Task: estimate the r²SCAN+rVV10 result for ZnSbO2Br (space group P2_1/m).
Answer: energy above the hull (EAH) 32 meV/atom, cohesive energy Ec 3.68 eV/atom, volumetric mass density 5.33 g/cc and ΔEf with SOC -1.344 eV/atom

Task: estimate the r²SCAN+rVV10 result for glassy Ge22Te25Se53 (remark: a learned potential made the glass).
Answer: gravimetric density 4.593 g/cc, elastic modulus (E) 15.906 GPa, mean coordination number 2.450, average nearest-neighbor bond length 2.465 Å and ΔE_form -0.098 eV/atom

Q: What does r²SCAN+rVV10 give for the (01-15) Ga2Ac2Te surface (space group R-3m)?
A: The surface energy σ is 0.85 J m⁻².

Q: What does PBEsol with spin–orbit coupling give for Au4Sc (space group I4/m)?
A: The plasma energy ħω_p along a is 4.4 eV and the c-axis plasma frequency is 4.5 eV.

Task: estimate the DFT-PBE result for rock-salt lanthanum nitride (space group Fm-3m).
Answer: cell parameter a 5.310 Å
As measured, LaN (Fm-3m) has a = 5.3 Å (NaCl type).

Task: estimate the hybrid DFT (HSE06) result for MoIn2CsF8 (space group P-1).
Answer: theoretical E_gap 3.57 eV

Task: estimate the DFT (r2SCAN) result for ScIn(BO3)2 (space group R-3).
Answer: modulus of elasticity in shear 82 GPa and elastic modulus (E) 214 GPa

Q: What does r²SCAN+U give for K2AgCeBr6 (space group P21/c)?
A: The energy above the hull (EAH) is 26 meV/atom and the volumetric mass density is 3.98 g/cc.